| Compound | Space group | Functional | Remark | Total magnetic moment per formula unit [μ_B] |
|---|---|---|---|---|
| rhombohedral In6MoO12 | R3, No. 146 | r²SCAN | - | 0.00 |
| half-Heusler YPdBi | - | r2SCAN+rVV10 | - | 0.00 |
| arsenopyrite-type RuSbTe | P21/c, No. 14 | optB86b-vdW | - | 0.00 |
| PX-phase PbTiO3 | - | r²SCAN | - | 0.00 |
| monoclinic TlLuTeSe | P21/m, No. 11 | r2SCAN+rVV10 | - | 0.00 |
| Mg2InB3 | P-3m1 | r²SCAN | - | 0.00 |
| rhombohedral Sc2(CN2)3 | R-3c, No. 167 | r²SCAN | - | 0.00 |
| tetragonal CaCr2In4 | I4/mmm, No. 139 | optB86b-vdW+SOC | not the ground state | 6.99 |